triclinic CsOsHCl6 [No. 2]; r²SCAN+rVV10; ΔE_hull 38 meV atom⁻¹; cohesion energy 3.25 eV per atom; mass per unit volume 4.02 g/cm^3; heat of formation with spin-orbit effects included -1.078 eV per atom
monoclinic CsSBr2 [No. 5]; r²SCAN+rVV10; ΔE_hull 67 meV atom⁻¹; cohesion energy 2.71 eV per atom; mass per unit volume 3.22 g/cm^3
orthorhombic BaCr2S4 [No. 59]; r²SCAN; ΔE_hull 0.0 meV atom⁻¹; cohesion energy 4.45 eV per atom; mass per unit volume 3.85 g/cm^3
monoclinic RbK2BAs2 [No. 15]; r²SCAN+rVV10; ΔE_hull 0.0 meV atom⁻¹; cohesion energy 3.01 eV per atom; mass per unit volume 2.84 g/cm^3
trigonal AgMnCrCl6 [No. 163]; r²SCAN+U; ΔE_hull 9 meV atom⁻¹; mass per unit volume 3.49 g/cm^3
monoclinic U2ZrSe6 [No. 12]; r²SCAN+rVV10; ΔE_hull 58 meV atom⁻¹; cohesion energy 5.28 eV per atom; mass per unit volume 6.60 g/cm^3
tetragonal Cs2RbAu3 [No. 123]; r²SCAN; ΔE_hull 13 meV atom⁻¹; cohesion energy 2.40 eV per atom; mass per unit volume 6.98 g/cm^3; heat of formation with spin-orbit effects included -0.279 eV per atom
trigonal TlInSnBr6 [No. 149]; r²SCAN+rVV10; ΔE_hull 53 meV atom⁻¹; cohesion energy 2.83 eV per atom; mass per unit volume 4.76 g/cm^3; heat of formation with spin-orbit effects included -0.872 eV per atom
Rb4AgPu3O12 [I4/m]; r²SCAN+U; ΔE_hull 3 meV atom⁻¹; mass per unit volume 7.07 g/cm^3
orthorhombic FeSeS [No. 31]; r²SCAN; ΔE_hull 33 meV atom⁻¹; cohesion energy 3.77 eV per atom; mass per unit volume 6.18 g/cm^3
triclinic C28H26N4O6 [No. 2]; r²SCAN+rVV10; ΔE_hull 273 meV atom⁻¹; cohesion energy 5.02 eV per atom; mass per unit volume 1.35 g/cm^3
trigonal Li2PuF6 [No. 162]; r²SCAN+U; ΔE_hull 0.0 meV atom⁻¹; mass per unit volume 5.78 g/cm^3